We ran revPBE on AgIn2Li [F-43m, #216] and found that its unit cell volume is 348.0 Å³ and its number of formula units Z is 4.